Simulation summary

Ga$_2$CdTe$_2$Se$_2$ (C2, #5) was studied in r²SCAN+rVV10, where its field gradient Vzz (Cd) equals -2.97 ×10²¹ V/m², its field gradient's asymmetry (Cd) equals 0.60, its field gradient Vzz (Te) equals -25.8 ×10²¹ V/m², its field gradient's asymmetry (Te) equals 0.72, its field gradient Vzz (Se) equals -19.0 ×10²¹ V/m² and its field gradient's asymmetry (Se) equals 0.62.